{"compound": "CsMn3O6", "space_group": "#12", "method": "HSE06", "theoretical band gap [eV]": 2.17}
{"compound": "Ge(100)/BiCuS2(001) junction", "method": "r2SCAN+rVV10", "work of separation [J/m²]": 1.02, "shortest distance across [Å]": 2.38, "interface dipole [eV]": -0.0834}
{"compound": "YCu2Ge2", "space_group": "#139", "method": "r2SCAN", "remark": "without LO-TO splitting", "highest zone-center phonon [cm⁻¹]": 265}
{"compound": "magnesia (MgO)", "space_group": "#225", "system": "O vacancy paired with Mg-site Sc", "method": "HSE06", "remark": "at or just beyond a band edge in HSE06", "transition level above valence band (0/-1) [eV]": 6.55, "transition level below conduction band (0/-1) [eV]": -0.01}
{"compound": "TaPd2", "space_group": "Immm", "method": "r2SCAN", "shear modulus [GPa]": 78, "Young's modulus [GPa]": 209}
{"compound": "Cu2Al2Te3Se", "space_group": "C2", "system": "N on Se's site", "method": "HSE06", "transition level above valence band (0/-1) [eV]": 0.06, "transition level below conduction band (0/-1) [eV]": 1.99}
{"compound": "Rb2BeO2", "space_group": "#72", "method": "r2SCAN", "lowest optical phonon at the zone centre (negative if imaginary) [cm⁻¹]": 44.40, "mean electronic relative permittivity": 2.952, "long-wavelength refractive index (mean over directions)": 1.718}
{"compound": "CoCrSbO6", "space_group": "#102", "method": "r2SCAN+U", "shear modulus [GPa]": 108, "Young's modulus [GPa]": 278, "Poisson ratio": 0.29, "density [g/cm³]": 6.08, "hydrostatic bulk modulus [GPa]": 219, "universal anisotropy index": 1.5}
{"compound": "ZrSSe", "system": "freestanding sheet", "method": "HSE03", "theoretical band gap [eV]": 1.16}
{"compound": "AuNpN", "space_group": "#129", "method": "r2SCAN", "absorption of a small sphere in water (400 to 700 nm) [μm²/μm³]": 16, "absorption of a small sphere in water (700 to 1350 nm) [μm²/μm³]": 4.4}
{"compound": "SrRhGa3", "space_group": "#107", "system": "(100)-oriented surface, 6.5 Å film", "method": "PBEsol", "density of states within about 0.2 eV of the Fermi level [states/eV per atom]": 0.659}
{"compound": "La2Mg4RhCu", "space_group": "Amm2", "method": "r2SCAN", "unscreened plasma energy of free electrons [eV]": 3.03, "least unscreened plasma energy over polarisations [eV]": 2.17, "lowest plasmon [eV]": 11.34, "plasmonic quality −ε1/ε2 at 633 nm": 0.25, "sunlight absorbed by an opaque piece [%]": 39, "daylight through a 10 nm film [%]": 25}